DFT results

r2SCAN+U predicts that B₂Cu₃H₃O₁₅P₃ in Cc has a saturation magnetization of 0.047 T.

r2SCAN meta-GGA predicts that CdCr₄FeS₈ in F4̄3m has an electron DOS mass m_de of 1.1 m0, a N_c at 300 K of 2.8e+19 cm^-3, a ΔE to next CB (same spin) of 0.04 eV, an exchange splitting between the conduction band minima of the two spin channels of 0.19 eV, a m_h of 2.5 m0 and an effective hole mass for density of states calculations of 4.7 m0.

r2SCAN + SOC gives n-type carriers in stibnite antimony trisulfide a Seebeck coefficient (1e+18 cm⁻³ doping, 300 K) of -534 μV K⁻¹, a Seebeck coefficient (1e+19 cm⁻³ doping, 300 K) of -338 μV K⁻¹, a Seebeck coefficient (1e+20 cm⁻³ doping, 300 K) of -152 μV K⁻¹ and a Seebeck coefficient (1e+21 cm⁻³ doping, 300 K) of -23 μV K⁻¹.

r2SCAN shifted to the HSE06 gap predicts that IrLiMgO₄ in Imma has an index of refraction for a-polarized light (589 nm) of 2.18, a refractive index n along [010] at λ = 589 nm of 2.45 and a c-axis refractive index at 589 nm of 2.93.

r2SCAN+rVV10 gives In2Se5 in I4/m (at 300 K) a 100 × F_cubic/F_harmonic at classical thermal displacements of 18, a percentage contribution of four-phonon processes to the scattering of heat-carrying phonons of 13 and a coherences' conductivity κ_C as a percentage of total lattice thermal conductivity of 4.

r2SCAN meta-GGA gives Ca₃N₃Rh in Cmcm an incompressibility of 96 GPa.

HSE06@PBE gives rubidium lead bromide (RbPbBr₃) in Pnma a calculated VBM–CBM gap of 3.58 eV.

MACE-MPA-0 (machine-learned potential) predicts that MgNa₂S₄Si in I4̄2m has a ΔE_f of -1.09 eV/atom.

r2SCAN meta-GGA predicts that silica (SiO₂) in I4̄2d has an rms vibrational amplitude of silicon along a single axis at T = 0 K of 0.043 Å and an rms vibrational amplitude of oxygen along a single axis at T = 0 K of 0.061 Å.

rVV10 predicts that Bi₃ScSe₄Te₂ in Cm has a softest optical mode frequency at q = 0 (negative if unstable) of 35.84 cm-1.

r2SCAN + SOC predicts that n-type carriers in yttrium fluoride (YF₃) in Cmcm has a Seebeck coefficient (1e+18 cm⁻³ doping, 300 K) of -552 μV K⁻¹, a Seebeck coefficient (1e+19 cm⁻³ doping, 300 K) of -355 μV K⁻¹, a Seebeck coefficient (1e+20 cm⁻³ doping, 300 K) of -170 μV K⁻¹ and a Seebeck coefficient (1e+21 cm⁻³ doping, 300 K) of -53 μV K⁻¹.

PET-OMat-S (machine-learned potential) predicts that BaLaSrTe₄Zn in P2/m has an atomic volume of 36.0 Å³/atom.

DFT (PBEsol) predicts that La2PdPtGe2N2 in P-4m2 (-1.6% uniaxial strain along [110]) has a calculated VBM–CBM gap of 0.00 eV.

r2SCAN meta-GGA gives AuBa₈IrPt₂ in Cmmm an average partial charge on barium by Bader partitioning of 0.93 e, an average partial charge on iridium by Bader partitioning of -2.14 e, an average partial charge on platinum by Bader partitioning of -1.86 e and an average partial charge on gold by Bader partitioning of -1.60 e.

r2SCAN meta-GGA gives CrP₈W₃ in Cm an atomic volume of 14.4 Å³/atom.

r2SCAN meta-GGA gives CHfMn₂Si in Cmcm a V_zz(Hf) of 10.5 ×10²¹ V/m², an EFG asymmetry parameter η at the Hf site of 0.27, a magnitude of the Hf quadrupole coupling constant of 857 MHz, a frequency of the uppermost Hf NQR line of 182 MHz, a V_zz(Mn) of -2.94 ×10²¹ V/m² and an EFG asymmetry parameter η at the Mn site of 0.84.

r2SCAN meta-GGA predicts that CaGeO₈P₂ in C2/c (300 K) has a 100 × F_cubic/F_harmonic at classical thermal displacements of 13, a percentage contribution of four-phonon processes to the scattering of heat-carrying phonons of 11 and a coherences' conductivity κ_C as a percentage of total lattice thermal conductivity of 11.

r2SCAN+rVV10 predicts that LiHgPaCl6 in P-31c has a Pugh's ratio B/G of 2.04, a longitudinal wave speed c_L of 1.85 km/s, a transverse sound velocity of 1.01 km/s, an average sound velocity of 1.12 km/s, a Debye temperature T_D of 103 K and a κ_L,min of 0.21 W/mK.

HSE06 hybrid DFT gives sodium niobate (NaNbO₃) in Pm3̄m (remark: doubtful) a CBM effective mass of 0.41 m0.

r2SCAN+rVV10 gives C2H10Cl2N2 in P21/c an effective electron mass at 7° to the a* axis of 0.58 m0, a b-axis electron effective mass of 0.80 m0 and an electron effective mass at 7° from the c axis of 1.1 m0.

the study of a defect in HSE06 (with r2SCAN+rVV10's lattice and size correction) predicts that a H interstitial (Hᵢ) in Ga₅NO₆ in C2/m has a formation energy of interstitial H⁺ at the valence band maximum (HSE06, relative to H₂ gas) of -2.16 eV.

r2SCAN meta-GGA gives Pt₄Sc₃Zn₄ in Immm a DOS(E_F) (with SOC) of 0.44 per eV per atom and a SOC-corrected cohesive energy of 4.34 eV/atom.

r2SCAN+U gives Ag₂FeKO₈V₂ in P3̄ an average partial charge on potassium by Bader partitioning of 0.88 e, an average partial charge on silver by Bader partitioning of 0.70 e, an average partial charge on iron by Bader partitioning of 2.02 e, an average partial charge on vanadium by Bader partitioning of 2.25 e and an average partial charge on oxygen by Bader partitioning of -1.10 e.

r2SCAN+rVV10 predicts that amorphous P₂O₅-doped SiO₂ (3.1 mol% P₂O₅) (remark: a learned potential made the glass) has a 300 K min. thermal conductivity (Cahill-Pohl) of 1.0 W/mK, a high-T Cahill-Watson-Pohl minimum thermal conductivity of 1.2 W/mK, a longitudinal acoustic velocity of 5.80 km/s and a shear wave velocity of 3.40 km/s.